DFT results

With DFT-r2SCAN, we obtain for tetragonal Cu1 Ir1 Mn2 Pd2 in No. 115 a volume of the unit cell of 167.0 Å³, a number of formula units Z of 2 and a volume per atom of 13.92 Å³.
With r2SCAN-L, we obtain for ZrGaAl2 in I4/mmm a volume of the unit cell of 139.0 Å³ and a number of formula units Z of 2.
Calculations on tetragonal Ge2 Li1 Pt1 Y1 in No. 119 with DFT-r2SCAN yield a volume of the unit cell (Z = 2) of 176.5 Å³ and a volume per atom of 17.65 Å³.
Calculations on tetragonal Ca1 Rh2 Si2 in No. 139 with DFT-r2SCAN yield a volume of the unit cell of 166.0 Å³ and a number of atoms in the cell of 10.
With DFT-PBE, we obtain for rocksalt lead(II) selenide a volume of the unit cell (Z = 4) of 240.4 Å³.
Calculations on monoclinic C3 Zr4 in No. 12 with DFT-r2SCAN yield a volume of the unit cell (14 atoms) of 210.1 Å³.
Calculations on trigonal Al2 As3 B1 in No. 156 with DFT-r2SCAN yield a volume of the unit cell of 119.4 Å³ and a number of atoms in the cell of 6.
Calculations on hexagonal K1 Nb1 S2 in No. 187 with PET-OMat-S (machine-learned potential) yield a volume of the unit cell (4 atoms) of 82.21 Å³.